{"compound": "Mg2NbN3", "space_group": "Cmc21", "method": "DFT-r2SCAN", "magnetic moment per formula unit [μB]": 0.00}
{"compound": "Ca2PbF6", "space_group": "P-62m", "method": "DFT-HSE06", "net magnetic moment [μB/formula unit]": 0.00}
{"compound": "Ag15Mg8GaSi8Se32", "space_group": "P-4", "method": "HSEsol", "magnetic moment per formula unit [μB]": 0.00}
{"compound": "cubic antiperovskite Ca3AuN", "method": "r2SCAN+rVV10", "total spin moment [μB/formula unit]": 0.00}
{"compound": "MnTiBr5", "space_group": "Cm", "method": "r2SCAN+U+rVV10", "remark": "the magnetic order is undecided", "net moment [μB per formula unit]": 6.00}
{"compound": "MnNi5Rh4", "space_group": "C2/m", "method": "DFT-r2SCAN", "net moment per formula unit [μB]": 10.73}
{"compound": "Mn7SiO12", "space_group": "I41/acd", "method": "revPBE+D3", "remark": "D3 may have made this false; in its own antiferromagnetic order", "net magnetic moment [μB/formula unit]": 0.00}
{"compound": "Co3Cr4(PO4)6", "space_group": "P-1", "method": "r2SCAN+rVV10", "magnetic moment per formula unit [μB]": 0.00}
{"compound": "Sr3IrFeO6", "space_group": "R-3c", "method": "DFT-r2SCAN", "magnetic moment per formula unit [μB]": 0.00}
{"compound": "spinel manganese thiochromite", "space_group": "Fd-3m", "method": "PBE+U", "magnetic moment per formula unit [μB]": 11.00}
{"compound": "GdIr4Sn6", "space_group": "I-42m", "method": "PBE+U", "net moment [μB per formula unit]": 0.00}
{"compound": "FeBe3H4", "space_group": "P-43m", "method": "DFT-PBEsol", "total spin moment per formula unit [μB]": 0.00}